Computed values

When the Ag₃Sn(100) (Pmmn)/CsO(011) (Immm) interface is calculated with r2SCAN+rVV10 (remark: this method failed a lab check: work of separation), the ideal work of separation is 0.420 J/m^2.
When Zn(0001) on top of β-gallia-type Ga₂O₃(010) is calculated with r2SCAN+rVV10 (remark: this method failed a lab check: a work of adhesion's change between two substrates), the ideal work of separation is 1.26 J/m^2 and the work of adhesion (capped at twice the metal surface energy) is 1.15 J/m^2.
We ran r2SCAN+rVV10 on the Ag₂BaSnS₄(010) (I222)/Mg₂Ge(111) (Fm3̄m) interface and found that its ideal work of separation is 0.46 J/m^2, its closest atomic contact across the interface is 2.54 Å and its interface dipole barrier is 0.98 eV.
We ran r2SCAN+rVV10 on Fm-3m PbTe(110) on I4/mmm RbAgO(101) and found that its ideal work of separation is 0.368 J/m^2, its closest atomic contact across the interface is 2.21 Å and its interface dipole barrier is 1.97 eV.
We ran r2SCAN+rVV10 on Fm-3m Pd(111) on I4/mcm Ta2Si(112) and found that its ideal work of separation is 4.74 J/m^2, its closest atomic contact across the interface is 2.25 Å and its interfacial contact potential is 1.18 eV.
We ran r2SCAN+rVV10 on the CdF₂(111) (Fm3̄m)/YOF(0001) (R3̄m) interface and found that its ideal work of separation is 1.27 J/m^2, its closest atomic contact across the interface is 2.29 Å and its interface dipole barrier is -0.284 eV.
We ran r2SCAN+rVV10 on Rh(111) on YVO4(100) (zircon structure) (remark: this method failed a lab check: a work of adhesion's change between two substrates) and found that its ideal work of separation is 1.01 J/m^2, its work of adhesion (capped at twice the metal surface energy) is 1.01 J/m^2 and its contact angle (CA) is 128 deg.
We ran r2SCAN+rVV10 on F-43m AlAs(110) on P-4m2 AlGaAs2(100) [zincblende (110)], fit 3 and found that its work of separation W_sep is 1.06 J/m^2, its minimum atom–atom separation across the interface is 2.46 Å and its interface dipole potential step is 0.02 eV.